At the PET-OMat-S (machine-learned potential) level, monoclinic Na<sub>2</sub>SbTe<sub>4</sub>Y (P2/m) shows a cell volume V of 258.7 Å³ and a number of formula units Z of 1.
According to r²SCAN+rVV10, monoclinic Se<sub>6</sub>Sr<sub>2</sub>Tl<sub>2</sub>U (C2/m) has a conventional cell volume (Z = 2) of 714.6 Å³.
According to r²SCAN+rVV10, monoclinic BiRb<sub>2</sub>Te<sub>4</sub>Y (P2/m) has a unit-cell volume (Z = 1) of 300.7 Å³.
According to r²SCAN, monoclinic CrK<sub>2</sub>O<sub>7</sub>S (P2<sub>1</sub>/c) has a cell volume V (44 atoms) of 697.4 Å³ and a volume per atom of 15.85 Å³.
At the PBE level, orthorhombic B<sub>4</sub>Lu<sub>4</sub>Ni<sub>13</sub> (Cmmm) shows a volume of the unit cell of 547.7 Å³ and a number of formula units Z of 2.
At the r²SCAN+rVV10 level, orthorhombic Ca<sub>9</sub>Li<sub>2</sub>O<sub>4</sub>Sn<sub>3</sub> (Cmmm) shows a unit cell volume of 747.7 Å³ and a number of atoms in the cell of 36.
At the PET-OMat-S+D3(BJ) (machine-learned potential) level, HgZn4S3Se2 (Imm2) shows a volume of the unit cell of 438.3 Å³ and a number of formula units Z of 2.
According to r²SCAN, tetragonal Pb<sub>2</sub>SnTe<sub>4</sub>Zn (P4/mmm) has a cell volume V (Z = 1) of 254.2 Å³.
According to HSE06+D3, hexagonal ordered W<sub>0.25</sub>Mo<sub>0.75</sub>Se<sub>2</sub> (P-6m2) has a unit cell volume of 226.2 Å³ and a number of atoms in the cell of 12.
According to MACE-MPA-0 (machine-learned potential), tetragonal AgAl (P4/mmm) has a volume of the conventional unit cell of 33.53 Å³, a number of formula units Z of 1 and a volume per atom of 16.76 Å³.
At the r²SCAN level, cubic Ga<sub>2</sub>Na<sub>3</sub>O<sub>12</sub>P<sub>3</sub> (Ia-3d) shows a cell volume (Z = 8) of 1619 Å³ and a volume per atom of 10.12 Å³.
According to PET-OMAD-S (machine-learned potential), MgPb7Se8 (C2/m) has a volume of the unit cell (Z = 2) of 877.0 Å³ and a volume per atom of 27.41 Å³.
At the vdW-DF3-opt1 level, CaTlI3 (P21/m) shows a unit cell volume of 399.2 Å³ and a number of formula units Z of 2.
At the r²SCAN level, rhombohedral CsGa<sub>2</sub>H<sub>8</sub>Na (R-3) shows a volume of the conventional unit cell (hexagonal axes) of 600.5 Å³ and a number of formula units Z of 3.
According to PBEsol, orthorhombic Fe<sub>6</sub>Ge<sub>2</sub>Ni<sub>3</sub>Si (Imm2) has a conventional cell volume (Z = 2) of 268.5 Å³.
According to PBEsol, trigonal CMoNNb (P3m1) has a volume of the unit cell of 42.00 Å³ and a number of formula units Z of 1.
At the PBEsol level, löllingite (iron diarsenide) shows a unit cell volume (Z = 2) of 88.22 Å³.
According to rev-vdW-DF2, ikunolite (Bi<sub>4</sub>S<sub>3</sub>) has a conventional cell volume (hexagonal axes) of 596.4 Å³, a number of atoms in the cell of 21 and a volume per atom of 28.40 Å³.
At the PBEsol level, cubic Ba<sub>2</sub>MnO<sub>6</sub>Ti (Fm-3m) (remark: not the ground state) shows a unit cell volume of 484.1 Å³ and a number of atoms in the cell of 40.
At the PBEsol level, rhombohedral copper chromium diselenide (CuCrSe<sub>2</sub>) (R3m) shows a conventional cell volume (hexagonal axes, Z = 3) of 221.2 Å³ and a volume per atom of 18.43 Å³.
At the PET-OMAD-S+D3(BJ) (machine-learned potential) level, rhombohedral O<sub>8</sub>Si<sub>3</sub>Zr (R3m) shows a volume of the conventional unit cell (hexagonal axes) of 712.6 Å³, a number of atoms in the cell of 36 and a volume per atom of 19.79 Å³.
According to PET-MAD-S 1.6 (machine-learned potential), tetragonal CaCd<sub>3</sub>Ge (P4/nmm) has a unit cell volume of 237.4 Å³ and a number of formula units Z of 2.
At the HSE06 level, tetragonal germanium disulfide (GeS<sub>2</sub>) (P-42c) shows a conventional cell volume of 1170 Å³ and a number of formula units Z of 8.
At the rSCAN level, LiMnAs (P4/nmm) shows a cell volume (Z = 2) of 108.3 Å³.